formula  symmetry  functional  volume [Å³/atom]
TlBa2TaO6  Fm-3m  DFT (PBE)  15.4